HfS2Br2 [C2/m], +3% biaxial strain in the (001) plane / r²SCAN+D3(BJ) / mean in-plane stress, positive in tension 2.647 GPa
BaAgGa₃ [I4mm, No. 107], +2.4% biaxial strain in the (001) plane / OFR2 / mean in-plane stress, positive in tension 1.724 GPa